{"compound": "bismuth(III) telluride", "space_group": "#164", "method": "r2SCAN+rVV10", "density [g/cm³]": 7.44, "energy above competing phases [meV/atom]": 10, "cohesive energy [eV/atom]": 2.78, "experiment": "Bi2Te3 (R-3m): cohesive energy 2.34 eV per atom (heats of formation); Bi2Te3 (tetradymite, R-3m): density 7.7 g/cm³"}
{"compound": "FeWTiB2", "space_group": "#65", "method": "r2SCAN", "density [g/cm³]": 9.83, "cohesive energy [eV/atom]": 6.57, "states at Fermi level [per eV per atom]": 0.297}